compound; space group; case; functional; remark; result
ZrMo2O8; C2/m; +3.38% shear strain between [100] and [010]; r2SCAN+D3(BJ); -; "mean nearest-neighbor separation 1.785 Å; distance from molybdenum to the closest atom in its first coordination shell 1.710 Å; maximum distance from Mo to its first-shell neighbors 1.794 Å"
Rb2SeCl4; P4/mmm, #123; (1 0 1) facet; r2SCAN meta-GGA; -; γ_surf 0.17 J m⁻²
Sc3Cu2Ga3; Cmcm, #63; -; r2SCAN meta-GGA; -; "ωp 3.25 eV; √⟨v_F²⟩ 3.93 ×10⁵ m/s; ρλ 19.2 ×10⁻¹⁶ Ω m²; ωp,min 2.69 eV; highest plasma frequency ωp in any direction 4.06 eV; ρλ product along the best axis 12.0 ×10⁻¹⁶ Ω m²"
ordered SnS0.5Se1.5; Pmn21, #31; -; rVV10; -; calculated energy gap 0.18 eV
LiOH·H2O; C2/m; at 300 K; r2SCAN+rVV10; -; 3rd-order/2nd-order force ratio in percent for thermal displacements with classical statistics 24
LaAsO4; I41/amd, #141; temperature: 300; r2SCAN meta-GGA; -; lattice thermal conductivity along [001] at 300 K obtained by solving the BTE with r2SCAN force constants 11.78 W/m·K
amorphous Ge44S23Te22Se11; -; -; r2SCAN+rVV10; "a learned potential made the glass; its conductivities tend to be high"; "amorphous limit of thermal conductivity (Cahill–Pohl) at 300 K 0.34 W/m·K; Cahill–Pohl κ_min in the high-temperature limit 0.34 W/m·K; longitudinal acoustic velocity 2.70 km s⁻¹; transverse acoustic velocity 1.48 km s⁻¹"
CsCoF3; P63/mmc, #194; (11-20) facet, thickness t = 6.2 Å; r2SCAN+SOC; -; "max. atomic spin moment ms 2.730 μ_B; largest orbital moment magnitude on any atom 0.088 μ_B"
cubic MgO2; -; H at an interstitial site (H_i); r2SCAN with HSE06 band edges; further charges may be stable; "unpaired-electron count n_unp at a net charge of 0 1; unpaired-electron count n_unp at a net charge of -1 0.00"
amorphous Si54La40Zr6 oxide; -; -; r2SCAN+rVV10; a learned potential made the glass; "site-averaged La Born charge 4.01 e; site-averaged O Born charge -2.02 e; site-averaged Si Born charge 3.24 e; site-averaged Zr Born charge 4.64 e"
Rh(001)/ZnWO4(010) stack; -; -; r2SCAN+rVV10; -; interlayer distance at the interface 2.00 Å
amorphous Si0.66Zr0.19La0.15O1.497N0.285; -; -; r2SCAN+rVV10; a learned potential made the glass; density 3.73 g/cm3
PaHICl; R3m, #160; -; r2SCAN+rVV10; -; "site-resolved magnetic moment (Pa) 1.18 μ_B; site-resolved magnetic moment (H) 0.03 μ_B"
SrSnI4; C2/m, #12; -; r2SCAN+rVV10; -; atomic volume 43.0 A^3/atom
Ba2Fe4CP3; Amm2, #38; -; r2SCAN meta-GGA; -; "average volume of barium atoms by Bader partitioning 25.3 Å³; average volume of iron atoms by Bader partitioning 11.6 Å³; average volume of carbon atoms by Bader partitioning 15.4 Å³; average volume of phosphorus atoms by Bader partitioning 22.1 Å³"
Ba2IrZnN; P4/mmm; +1% uniaxial strain along [110]; rev-vdW-DF2; without LO-TO splitting; highest phonon wavenumber at q = 0 (without LO–TO splitting) 785 cm-1
C2H6Mg; P21/c, #14; -; PET-MAD-S 1.6+D3(BJ) (machine-learned potential); -; atomic volume 8.1 A^3/atom
Sr2NbO3N; Cmcm, #63; (1 1 0) facet, terminated by half a plane of O over O, from the bulk band edges; HSE06 hybrid DFT; -; surface electron affinity χ 3.17 eV
epsilon-Mn4N; -; external pressure of 12 GPa; HSE03; without LO-TO splitting; highest phonon wavenumber at q = 0 (without LO–TO splitting) 655 cm-1
SrLuAgSe3; Cmcm, #63; -; HSE06 hybrid DFT; -; atomic volume 25.2 A^3/atom
Hf4ZnN2; Cmcm, #63; -; r2SCAN with the coupling to phonons; -; Sommerfeld constant γ from r2SCAN 5.50 mJ/(mol K²)
LiSO3F; C2/m, #12; -; HSE06 hybrid DFT; -; calculated bandgap in the monolayer limit 8.05 eV
Cd3BeTe4; P-43m, #215; -; phonons at Γ and the response to a field (r2SCAN+rVV10); -; "static dielectric constant εs (AMSET input) 10.2; effective polar phonon energy 21 meV"
MgTi2W; P4/mmm, #123; -; r2SCAN meta-GGA; -; "L* value 78; CIELAB red-green coordinate a* 0.00; b* (CIELAB color) 4; C* 4"
I41/amd YSi2(001) on P4/nmm LaSF(001); -; -; r2SCAN+rVV10; this method failed a lab check: work of separation; work of separation (WoS) 0.97 J m⁻²
SnS; P-1; -; r2SCAN+rVV10 and r2SCAN; -; "electron–LO-phonon coupling constant αe 0.701; stabilisation energy of the electron polaron 20 meV; e⁻ polaron eff. mass 0.26 m_e; Fröhlich polaron coupling constant for holes 0.657; polaron binding energy Ep (holes) 19 meV; polaron-renormalized hole effective mass 0.28 m_e"
TaON; I41md; holes; HSE06 + spin-orbit coupling; -; "peak relaxation-time-normalized power factor at 300 K 6.8 ×10¹⁰ W/(m K² s); peak relaxation-time-normalized power factor at 600 K 21 ×10¹⁰ W/(m K² s); peak relaxation-time-normalized power factor at 900 K 46 ×10¹⁰ W/(m K² s)"
CeAuAl3; I4mm; -; r2SCAN meta-GGA; -; "logarithmic volume derivative of the magnetic moment 0.58; B 90.4 GPa"
Ti2Sb; I4/mmm, #139; -; r2SCAN meta-GGA; -; formation energy from the elements -0.55 eV/atom
RbFeUS3; Cmcm; -; r2SCAN meta-GGA; -; "site-resolved magnetic moment (Fe) 2.93 μ_B; site-resolved magnetic moment (U) -2.05 μ_B"
Co2Al2Sn; P-3m1, #164; -; PBEsol+DMFT; -; "long-time d-shell moment in the paramagnet (maximum over sites) 0.152 μ_B; largest unscreened (instantaneous) d-shell local moment 1.331 μ_B; effective mass enhancement 1.341"
Zr6PtZn; I4/mmm; -; r2SCAN meta-GGA; -; bulk modulus 113 GPa